DFT results

Q: What does r2SCAN+rVV10 shifted to the HSE06 gap give for C4N4S3 (Pbcn)?
A: The direct-transition absorption onset at α = 1 × 10⁴ cm⁻¹ is 3.64 eV, the theoretical blueshift of the absorption onset from the bandgap is 0.05 eV, the direct-transition absorption onset at α = 10 × 10⁴ cm⁻¹ is 3.66 eV, the absorption coefficient at 589 nm from direct transitions is 0.00 per μm and the ideal PCE at 0.5 μm absorber thickness (direct transitions only) is 0.7 %.

Task: estimate the r2SCAN shifted to the HSE06 gap result for YbAlO3 (Pnma).
Answer: direct-transition absorption onset at α = 1 × 10⁴ cm⁻¹ 4.62 eV, theoretical blueshift of the absorption onset from the bandgap 0.04 eV, direct-transition absorption onset at α = 10 × 10⁴ cm⁻¹ 4.69 eV, absorption coefficient at 589 nm from direct transitions 0.00 per μm and ideal PCE at 0.5 μm absorber thickness (direct transitions only) 0.0 %

Q: What does r2SCAN shifted to the HSE06 gap + SOC give for BiFO (#14)?
A: The direct-transition absorption onset at α = 1 × 10⁴ cm⁻¹ is 3.93 eV, the theoretical blueshift of the absorption onset from the bandgap is 0.03 eV, the direct-transition absorption onset at α = 10 × 10⁴ cm⁻¹ is 4.16 eV, the absorption coefficient at 589 nm from direct transitions is 0.00 per μm and the ideal PCE at 0.5 μm absorber thickness (direct transitions only) is 0.1 %.

Q: What does r2SCAN+rVV10 shifted to the HSE06 gap give for Ga<sub>2</sub>GeNa<sub>2</sub>Se<sub>6</sub> (#43)?
A: The direct-transition absorption onset at α = 1 × 10⁴ cm⁻¹ is 3.02 eV, the theoretical blueshift of the absorption onset from the bandgap is 0.17 eV, the direct-transition absorption onset at α = 10 × 10⁴ cm⁻¹ is 3.26 eV, the absorption coefficient at 589 nm from direct transitions is 0.00 per μm and the ideal PCE at 0.5 μm absorber thickness (direct transitions only) is 4.6 %.